Computed values

| compound | symmetry | method | mean Bader charge on thallium atoms [e] | mean Bader charge on cobalt atoms [e] | mean Bader charge on chlorine atoms [e] |
|---|---|---|---|---|---|
| Tl3CoCl5 | I4/mcm | r²SCAN+U+rVV10 | 0.76 | 1.21 | -0.70 |